DFT results

Crystal  Theory  Remark  Static permittivity of the film along the normal
I41/amd hafnium silicate (101)/Im-3m niobium(110) interface  r2SCAN+rVV10  this method missed its lab check  11.6
Cm ScAl3N4(010)/P63mc molybdenum mononitride (11-20) interface  r2SCAN+rVV10  this method missed its lab check  9.17
P21/c lanthanum oxyorthosilicate (010)/Fm-3m hafnium nitride (100) interface  r2SCAN+rVV10  this method missed its lab check  14.7
Pnma LaLuO3(100) on Fm-3m Ag(110)  r2SCAN+rVV10  this method missed its lab check  25.5